Within r²SCAN+U, Li4CoFe2O7 [C2] is found to have a total magnetic moment per atom of 0.00 μB per atom.
wurtzite InAs [P63mc] was studied in HSE06+D3, where its total magnetic moment per atom equals 0.00 μB per atom.
SrPd3Zn2 [P6/mmm] was studied in r²SCAN, where its total magnetic moment per atom equals 0.00 μB per atom.
Within r²SCAN, Cs13Fe2O5 [No. 3] is found to have a total magnetic moment per atom of 0.01 μB per atom.
Cs2KAgF6 [No. 139] was studied in r²SCAN+rVV10, where its total magnetic moment per atom equals 0.00 μB per atom.
Within r²SCAN, Cu2Ga4Te7 [No. 5] is found to have a total magnetic moment per atom of 0.00 μB per atom.
SnIrO4 [No. 109] was studied in r²SCAN (remark: the magnetic order is undecided), where its total magnetic moment per atom equals 0.17 μB per atom.
Within r²SCAN+rVV10, CsTlPo2 [No. 140] is found to have a total magnetic moment per atom of 0.00 μB per atom.
TaIrGa [No. 194] was studied in GGA-PBE, where its total magnetic moment per atom equals 0.00 μB per atom.
Within r²SCAN+U, FeUO4 [No. 141] is found to have a total magnetic moment per atom of 0.00 μB per atom.
Within r²SCAN, Li2NiH2 [No. 139] (remark: the magnetic order is undecided) is found to have a total magnetic moment per atom of 0.03 μB per atom.
Within r²SCANh, LuTaO4 [Pnc2] is found to have a total magnetic moment per atom of 0.00 μB per atom.